Crystal & Space group & System & experiment & Functional & Remark & Result \\
\hline
TiNbMn4 & F-43m & - & - & SevenNet-0 (machine-learned potential) & - & E_f -0.26 eV atom⁻¹ \\
Be3ZnTe4 & I-42m & - & - & r²SCAN+rVV10 & - & cell volume per atom 23.7 Å3/atom \\
In2BiSbO8 & Cmmm & at 300 K & - & r2SCAN meta-GGA & - & frequency below which phonons contribute 50% of κ_L 74 cm⁻¹; frequency below which phonons contribute 90% of κ_L 187 cm⁻¹ \\
RuCo3Hf2 & R-3m & - & - & r2SCAN meta-GGA & - & saturation magnetization 0.56 T; spin polarisation P(E_F) -33 % \\
C8H10BLiO10 & P-1 & - & - & r²SCAN+rVV10 shifted to the HSE06 gap & - & principal index of refraction at λ = 589 nm with vibration direction 26° from c 1.49; refractive index at 589 nm for light polarized at 58° to b 1.50; n (λ = 589 nm, E at 35° to a) 1.68 \\
TiI4O12 & P-1 & - & - & r2SCAN meta-GGA & - & E_g (r2SCAN, no SOC) 2.81 eV \\
Nd2TbTaN4 & C2/c & - & - & DFT (PBEsol) & - & cell volume per atom 14.0 Å3/atom \\
AgPdMgSr & R3m & - & - & r2SCAN meta-GGA & - & spectral width of the hyperbolic regime 0.00 eV; interband ε_2 averaged over 800–2500 nm 32 \\
Na3H2F & Immm & at 1.5 GPa & - & HSE06 hybrid DFT & - & wavenumber of the lowest-lying optical phonon at the Brillouin zone centre (negative if imaginary) 151.5 cm⁻¹ \\
BiGaAu2 & Pmmn & - & - & r2SCAN meta-GGA & - & stiffness coefficient c55 9.5 GPa; stiffness coefficient c66 30.8 GPa \\
Y2SnF8 & C2/m & - & - & r2SCAN meta-GGA & has imaginary modes; without LO-TO splitting & highest optical phonon frequency at Γ 451 cm⁻¹ \\
alpha-ZrNBr & - & - & - & r²SCAN+rVV10 & - & Zr root mean square displacement (1D RMSD) at 0 K 0.034 angstrom; N root mean square displacement (1D RMSD) at 0 K 0.052 angstrom; Br root mean square displacement (1D RMSD) at 0 K 0.051 angstrom \\
Al19Cu6Se32 & Cm & - & - & r2SCAN meta-GGA & the magnetic order is undecided & largest local moment 0.07 μB; saturation magnetization 0.00 T; abs(P(E_F)) 41 %; lowest energy among non-FM spin configurations, referenced to FM 1 meV per magnetic atom \\
AlGaPt4K2 & I-4 & - & - & r2SCAN meta-GGA & - & ρ 9.20 g/cm3; E_coh 3.95 eV atom⁻¹; density of states at the Fermi level 0.252 per eV per atom \\
Ni9Al2Sn & P4/mmm & - & - & r2SCAN meta-GGA & - & magnetization M 0.17 μB/atom \\
HgGeSe & P3m1 & - & - & r²SCAN+rVV10 and r²SCAN & - & largest longitudinal component of the piezoelectric stress tensor in any direction 0.50 C/m²; maximum longitudinal piezoelectric coefficient d_33* 49.7 pC/N; absolute value of the hydrostatic piezoelectric charge coefficient 18.1 pC/N; maximum g_33 over all directions 385 mV m/N; highest electromechanical coupling constant K² (thickness mode) 11.3 %; k²_max (thickness-shear mode) 16.6 % \\
AuRh3B & R-3m & - & - & r2SCAN meta-GGA & - & cell volume per atom 13.5 Å3/atom \\
Mg2BaF8 & C2/m & - & - & r2SCAN meta-GGA & - & n(Ba 5p) per atom summed over filled states 6.0; centre of gravity of the occupied Ba 5p states with respect to the top of the valence band -8.93 eV; n(F 2p) per atom summed over filled states 5.6; centre of gravity of the occupied F 2p states with respect to the top of the valence band -1.93 eV \\
Ir3Co & I4/mmm & - & - & r2SCAN meta-GGA & - & average Bader charge of Co 0.60 e; average Bader charge of Ir -0.20 e \\
zinc-blende SiGe & F-43m & C on Si's site next to Ga on Si's site, an ordered alloy & - & HSE06 hybrid DFT & C_Si–Ga_Si(-1) can rearrange into a lower defect; C_Si(0) can rearrange into a lower defect & binding energy of the complex for E_F at the VBM (energy released on pairing) 0.04 eV; binding energy of the complex for E_F at midgap (energy released on pairing) 0.04 eV; binding energy of the complex for E_F at the CBM (energy released on pairing) 0.04 eV; binding energy of the complex for neutral defects (energy released on pairing) 0.04 eV \\
ZnCuRhBa & R3m & - & - & r2SCAN meta-GGA & - & n(Zn 3d) per atom summed over filled states 10; band center ε_3d − E_F of occupied Zn states -7.21 eV \\
BaSbO2Cl & Cmcm & - & - & r2SCAN meta-GGA & - & maximum phonon wavenumber 621 cm⁻¹; highest zone-center longitudinal optical phonon frequency 621 cm⁻¹; DOS-weighted average phonon frequency ω_av 237 cm⁻¹; Debye temperature θ_D from the average phonon frequency 455 K; widest phononic band gap 0 cm⁻¹; zero-point energy 44.1 meV per atom \\
Cr2GaNaO8 & C2/m & - & - & r2SCAN meta-GGA & - & high-frequency dielectric constant ε_∞ 3.56; ionic contribution to the dielectric constant 4.47; optical index n 1.89; refractive index anisotropy (Δn) 0.163; normal-incidence reflectance below the band gap 0.094; α_e 17.3 Å³ per formula unit \\
IrY3Te2 & Immm & - & - & HSE06 hybrid DFT & - & maximum absolute local magnetic moment on Y (atomic-sphere integration) 0.15 μB \\
Pr2O2S & P-3m1 & - & - & r2SCAN meta-GGA & - & Pugh's ratio B/G 1.94; longitudinal sound velocity 5.62 km s⁻¹; transverse speed of sound 3.11 km s⁻¹; average sound velocity 3.46 km s⁻¹; T_Debye 385 K; lower limit of lattice thermal conductivity 0.92 W m-1 K-1 \\
Pt2PdSc4 & R-3m & - & - & r2SCAN meta-GGA & - & V_zz(Pd) 0.17 ×10²¹ V/m²; EFG asymmetry parameter η at the Pd site 0.00; abs(C_Q) for Pd 2.71 MHz; highest ν_NQR(Pd) 0.813 MHz \\
Zn4PdCa5 & P4/mmm & - & - & r2SCAN meta-GGA & - & shortest Ca–Pd bond length 3.07 angstrom; shortest Ca–Zn bond length 3.12 angstrom \\
olivine-type Mg2GeS4 & - & - & - & r2SCAN meta-GGA & - & Mg root mean square displacement (1D RMSD) at 298 K 0.106 angstrom; Ge root mean square displacement (1D RMSD) at 298 K 0.085 angstrom; S root mean square displacement (1D RMSD) at 298 K 0.093 angstrom \\
U2YRb3Te6 & C2/m & - & - & r²SCAN+rVV10 & - & average Bader charge of Rb 0.78 e; average Bader charge of Y 1.88 e; average Bader charge of U 1.73 e; average Bader charge of Te -1.28 e \\
ZnS & R3m & - & ZnS (sphalerite, F-43m): formation enthalpy -206 kJ/mol (298 K) & r²SCAN+rVV10 & - & E_f -0.97 eV atom⁻¹ \\
AuPdYCa & Amm2 & - & - & r2SCAN meta-GGA & - & Re(ε) at 633 nm -1.9; Im(ε) at 633 nm 12 \\
Na2Rb2TeSe & P4mm & - & - & r²SCAN+rVV10 & - & energy offset between the first and second valence bands 0.00 eV \\